Computed values

* CuIn<sub>3</sub>Ga<sub>3</sub>Ge<sub>2</sub> [P-62m]: DFT (r2SCAN) states at the Fermi level per eV per atom of its element (Cu 3d) 0.093, states at the Fermi level per eV per atom of its element (In 5s) 0.13, states at the Fermi level per eV per atom of its element (In 5p) 0.21, states at the Fermi level per eV per atom of its element (Ga 4s) 0.15, states at the Fermi level per eV per atom of its element (Ga 4p) 0.24, states at the Fermi level per eV per atom of its element (Ge 4s) 0.067
* YNi<sub>2</sub>GeSi [I4mm]: DFT (r2SCAN) states at the Fermi level per eV per atom of its element (Y 4d) 0.68, states at the Fermi level per eV per atom of its element (Ni 3d) 0.75, states at the Fermi level per eV per atom of its element (Ge 4s) 0.036, states at the Fermi level per eV per atom of its element (Ge 4p) 0.34, states at the Fermi level per eV per atom of its element (Si 3p) 0.30
* La3Mg2Ag [P4/mmm]: DFT (r2SCAN) states at the Fermi level per eV per atom of its element (La 5d) 1.21, states at the Fermi level per eV per atom of its element (La 4f) 0.10, states at the Fermi level per eV per atom of its element (Ag 4d) 0.072
* Fe<sub>5</sub>Co<sub>3</sub> [R-3m]: DFT (r2SCAN) states at the Fermi level per eV per atom of its element (Fe 3d) 0.17, states at the Fermi level per eV per atom of its element (Co 3d) 0.16
* RbPdNp<sub>2</sub>S<sub>4</sub> [Cmcm]: DFT (r2SCAN) states at the Fermi level per eV per atom of its element (Pd 4d) 0.44, states at the Fermi level per eV per atom of its element (Np 6d) 0.045, states at the Fermi level per eV per atom of its element (Np 5f) 0.34, states at the Fermi level per eV per atom of its element (S 3p) 0.10
* Na<sub>2</sub>Tl [C222<sub>1</sub>]: DFT (r2SCAN) states at the Fermi level per eV per atom of its element (Tl 6s) 0.027, states at the Fermi level per eV per atom of its element (Tl 6p) 0.26
* SrCoPH [P4/nmm]: DFT (r2SCAN) states at the Fermi level per eV per atom of its element (Sr 4d) 0.14, states at the Fermi level per eV per atom of its element (Co 3d) 0.47, states at the Fermi level per eV per atom of its element (P 3p) 0.25, states at the Fermi level per eV per atom of its element (H 1s) 0.009
* Co<sub>2</sub>GaGe<sub>2</sub> [P-3m1]: DFT (r2SCAN) states at the Fermi level per eV per atom of its element (Co 3d) 0.51, states at the Fermi level per eV per atom of its element (Ga 4s) 0.020, states at the Fermi level per eV per atom of its element (Ga 4p) 0.11, states at the Fermi level per eV per atom of its element (Ge 4s) 0.024, states at the Fermi level per eV per atom of its element (Ge 4p) 0.10
* CaMgCu<sub>17</sub> [R3m]: DFT (r2SCAN) states at the Fermi level per eV per atom of its element (Ca 3d) 0.27, states at the Fermi level per eV per atom of its element (Cu 3d) 0.093
* La3Au4Ga2 [C2/m]: DFT (r2SCAN) states at the Fermi level per eV per atom of its element (La 5d) 0.86, states at the Fermi level per eV per atom of its element (La 4f) 0.15, states at the Fermi level per eV per atom of its element (Au 5d) 0.084, states at the Fermi level per eV per atom of its element (Ga 4s) 0.043, states at the Fermi level per eV per atom of its element (Ga 4p) 1.01
* Ti<sub>6</sub>MnCo<sub>5</sub> [Immm]: DFT (r2SCAN) states at the Fermi level per eV per atom of its element (Ti 3d) 0.64, states at the Fermi level per eV per atom of its element (Mn 3d) 0.39, states at the Fermi level per eV per atom of its element (Co 3d) 0.23
* Ba<sub>2</sub>AlGe<sub>3</sub> [Pmm2]: DFT (r2SCAN) states at the Fermi level per eV per atom of its element (Ba 5d) 0.51, states at the Fermi level per eV per atom of its element (Al 3p) 0.31, states at the Fermi level per eV per atom of its element (Ge 4s) 0.10, states at the Fermi level per eV per atom of its element (Ge 4p) 0.29